Calculated properties

With B3LYP, we obtain for In3Al2P2As3 (R3m) a lowest ω$_{opt}$(Γ) (< 0 if imaginary) of 40.01 cm⁻¹.
Calculations on C7H13Cl3HgN2 (Cc) with r²SCAN+rVV10 yield an E(VB) − E(VB−1) of 0.14 eV.
With evGW@r²SCAN, we obtain for Ga$_3$BP$_4$ (No. 160) (uniaxial strain ∥ [0001]: +1%) a theoretical minimum direct energy gap of 1.821 eV.
With r²SCAN, we obtain for MgSn(PO4)2 (C2/m) (at 600 K) a median velocity of phonons carrying heat along the best-conducting direction of 2.6 km/s and a median relaxation time of heat-carrying phonons along the highest-κ direction of 2.7 ps.
Calculations on La$_5$Ge$_2$Bi (No. 140) with r²SCAN yield a density of states at the Fermi level of 0.77 per eV per atom.
With r²SCAN+U, we obtain for K4PuO5 (P-1) an E above hull of 11 meV atom⁻¹ and a density of 4.50 g/cc.
Calculations on the sulfur self-interstitial in alpha′-gallium(III) sulfide (No. 9) with r²SCAN with HSE06 band edges yield a (2+/+) double donor level above the valence band of 0.40 eV, a (2+/+) double donor level below the conduction band of 2.54 eV, a (+/0) donor level above the valence band of 0.57 eV, a (+/0) donor level below the conduction band of 2.38 eV, a (0/2−) transition level above the valence band of 2.26 eV and a (0/2−) transition level below the conduction band of 0.68 eV.
With r²SCAN, we obtain for double perovskite Ba$_2$MgMoO$_6$(111) (terminated by a half layer of Mg, with BaO$_3$ beneath, from the bulk band edges) a surface ionization energy of 4.21 eV.
With HSE06 + SOC, we obtain for Sr$_3$SiO (No. 74) an intrinsic S$_{aa}$(300 K) of -20 μV/K, an intrinsic S$_{aa}$(600 K) of -39 μV/K, an intrinsic S$_{aa}$(900 K) of -23 μV/K, a Seebeck tensor component S$_{bb}$ at 300 K without doping of -212 μV/K, a Seebeck tensor component S$_{bb}$ at 600 K without doping of 43 μV/K and a Seebeck tensor component S$_{bb}$ at 900 K without doping of 58 μV/K.
Calculations on MgZnO2 (R-3m) with r²SCAN yield a bulk elastic modulus of 179 GPa.
With PBEsol, we obtain for MgZnInSn (No. 156) a theoretical band gap E$_g$ of 0.00 eV.
With r²SCAN with HSE06 band edges, we obtain for N on O's site in MgPt3O6 (Cmmm) (site 8p at 0.21 0.37 0, in equilibrium with the phases into which the crystal would decompose) a formation energy with the Fermi level at midgap of 2.09 eV.
Calculations on YCr$_2$B$_6$ (No. 71) with r²SCAN yield a heat of formation of -0.55 eV per atom.
Calculations on Ba4Ga4SnSe12 (P-421c) with r²SCAN+rVV10 yield a m$_e$* in the ab plane of 1.1 mₑ and an electron effective mass m$_e$* along the c direction of 0.75 mₑ.
With r²SCAN+rVV10, we obtain for PaHSeBr (No. 160) a ratio of absorption cross-section to particle volume for a small sphere suspended in water at wavelengths of 400 to 700 nm of 1.8 μm²/μm³ and a ratio of absorption cross-section to particle volume for a small sphere suspended in water at wavelengths of 700 to 1350 nm of 2.2 μm²/μm³.
Calculations on Ag$_3$GeSe$_2$S$_2$ (No. 5) (at T = 300 K) with r²SCAN yield a frequency at 50% cumulative lattice thermal conductivity for 100 nm grains of 25 cm⁻¹ and a frequency at 90% cumulative lattice thermal conductivity for 100 nm grains of 65 cm⁻¹.